| compound | space group | system | functional | result |
|---|---|---|---|---|
| lanthanum ruthenium rhodium boride La₂RuRh₄B₄ | Fmmm, No. 69 | - | r2SCAN, harmonic | r2SCAN frequency of the lowest optical mode at Γ (negative values denote imaginary frequencies) 101 cm-1; frequency of the top phonon branch at Γ at the r2SCAN level, ignoring LO-TO splitting 690 cm-1; lowest cell-doubling phonon frequency (r2SCAN, negative if imaginary) 60 cm-1; softest unstable phonon frequency calculated with the r2SCAN functional (negative, or 0 if there is none) 0 cm-1; maximum phonon wavenumber at the r2SCAN level 690 cm-1; r²SCAN mean phonon frequency 280 cm-1 |
| Hg₄TeSeS₂ | I-42m, No. 121 | - | r2SCAN+rVV10, harmonic | r2SCAN frequency of the lowest optical mode at Γ (negative values denote imaginary frequencies) 10 cm-1; frequency of the top phonon branch at Γ at the r2SCAN level, ignoring LO-TO splitting 255 cm-1; lowest cell-doubling phonon frequency (r2SCAN, negative if imaginary) -10 cm-1; softest unstable phonon frequency calculated with the r2SCAN functional (negative, or 0 if there is none) -10 cm-1; maximum phonon wavenumber at the r2SCAN level 261 cm-1 |
| lutetium aluminum boride LuAl₂₃B₄₈ | R-3m, No. 166 | element: Lu | r2SCAN, harmonic | r2SCAN frequency of the lowest optical mode at Γ (negative values denote imaginary frequencies) 123 cm-1; frequency of the top phonon branch at Γ at the r2SCAN level, ignoring LO-TO splitting 1009 cm-1; lowest cell-doubling phonon frequency (r2SCAN, negative if imaginary) 81 cm-1; softest unstable phonon frequency calculated with the r2SCAN functional (negative, or 0 if there is none) 0 cm-1; maximum phonon wavenumber at the r2SCAN level 1009 cm-1; r²SCAN mean phonon frequency 503 cm-1 |
| Pb₂Mg₂AsP₃ | C2, No. 5 | - | r2SCAN+rVV10, harmonic | r2SCAN frequency of the lowest optical mode at Γ (negative values denote imaginary frequencies) 55 cm-1; frequency of the top phonon branch at Γ at the r2SCAN level, ignoring LO-TO splitting 360 cm-1; lowest cell-doubling phonon frequency (r2SCAN, negative if imaginary) 37 cm-1; maximum phonon wavenumber at the r2SCAN level 377 cm-1; r²SCAN mean phonon frequency 199 cm-1; upper-to-lower edge frequency ratio of the lowest phonon band gap (r2SCAN, 1 if no gap) 1.02 |